Calculated properties

## ZrMo2O8 [C2/m]
r2SCAN+D3(BJ) results
unit-cell volume (22 atoms): 322.3 Å³

## hexagonal CdGa2SnO6 [#187]
GGA-PBEsol results
cell volume V: 127.1 Å³
number of formula units Z: 1

## Sc2O2S [I4/mmm]
SevenNet-0 (machine-learned potential) results
cell volume V (10 atoms): 142.1 Å³

## C14H18N2O4S [P-1]
r2SCAN+rVV10 results
unit-cell volume: 678.6 Å³
number of formula units Z: 2

## monoclinic Na4NiRhO6 [#5]
r2SCAN+U results
unit cell volume: 258.7 Å³
number of formula units Z: 2
volume per atom: 10.78 Å³

## tetragonal Ca2Lu5As5 [#139]
r2SCAN meta-GGA results
volume of the unit cell (Z = 2): 637.0 Å³
volume per atom: 26.54 Å³

## MgHgSi2As4 [I-4]
HSEsol results
unit cell volume: 369.3 Å³
number of atoms in the cell: 16

## tetragonal Co4Ta2Nb2Si7 [#139]
GGA-PBE results
unit-cell volume (60 atoms): 786.6 Å³

## rhombohedral InAlZnO4 [#160]
GGA-PBE results
conventional cell volume (hexagonal axes): 243.3 Å³
number of atoms in the cell: 21

## tetragonal CaHfIr2Al [#119]
r2SCAN meta-GGA results
unit cell volume (10 atoms): 199.6 Å³
volume per atom: 19.96 Å³

## NaNbTe2 [P63/mmc]
r2SCAN+rVV10 results
volume of the conventional unit cell: 200.8 Å³
number of atoms in the cell: 8
volume per atom: 25.10 Å³

## Sn3SSe5 [P3m1]
DFT-LDA results
unit cell volume: 217.2 Å³
number of formula units Z: 1
volume per atom: 24.14 Å³

## L21 Co2FeSi
DFT-LDA results
cell volume V: 165.4 Å³
number of formula units Z: 4

## tetragonal NaMg7V2O9F [#123]
r2SCAN meta-GGA results
cell volume V: 193.4 Å³
number of atoms in the cell: 20

## tetragonal MgGeTe2 [#123]
vdW-DF-cx results
unit cell volume (4 atoms): 107.5 Å³

## tetragonal Au2Be [#139]
r2SCAN meta-GGA results
cell volume V: 86.04 Å³
number of formula units Z: 2

## NiZr3S6 [R-3]
r2SCAN meta-GGA results
cell volume V (hexagonal axes): 591.0 Å³
number of formula units Z: 3

## AlOF [P21/c]
r2SCAN meta-GGA results
unit cell volume: 125.6 Å³
number of atoms in the cell: 12

## monoclinic Li2BeSiS4 [#7]
r2SCAN+rVV10 results
cell volume V (16 atoms): 283.0 Å³

## tetragonal Sc5Ir4Pd [#123]
MACE-MPA-0 (machine-learned potential) results
unit-cell volume: 170.5 Å³
number of atoms in the cell: 10

## tetragonal Ga3AsSb2 [#119]
DFT-LDA results
unit cell volume (12 atoms): 310.2 Å³
volume per atom: 25.85 Å³

## CdZnSe2 [P3m1]
r2SCAN meta-GGA results
unit cell volume: 103.1 Å³
number of atoms in the cell: 4

## orthorhombic BaPr3Ni2O8 [#38]
PBE+U results
unit-cell volume (28 atoms): 380.8 Å³

## orthorhombic Sc6LiCd2Ga3 [#71]
r2SCAN meta-GGA results
unit cell volume (24 atoms): 476.2 Å³

## rhombohedral In2Ga3NSb4 [#160]
SOGGA results
unit-cell volume (hexagonal axes, Z = 3): 811.8 Å³

## orthorhombic TiTaVMoSi8 [#25]
PET-MAD-S 1.6 (machine-learned potential) results
unit cell volume (Z = 1): 165.2 Å³

## Sc3YIn2N6 [C2/m]
PET-OMAD-S (machine-learned potential) results
unit cell volume (Z = 2): 292.8 Å³

## triclinic TlHS [#2]
rVV10 results
unit cell volume: 143.7 Å³
number of formula units Z: 2
volume per atom: 23.94 Å³

## tetragonal Rb2TcCl2Br4 [#139]
r2SCAN meta-GGA results
unit cell volume (Z = 2): 542.7 Å³

## tetragonal yttrium nickel borocarbide [#139]
r2SCAN meta-GGA results
unit cell volume: 128.9 Å³
number of atoms in the cell: 12

## monoclinic KCuFe2O4 [#5]
r2SCAN meta-GGA results
cell volume V: 508.5 Å³
number of atoms in the cell: 32

## trigonal W3NbSe6Te2 [#156]
PBE+D3(BJ) results
unit cell volume: 254.7 Å³
number of formula units Z: 1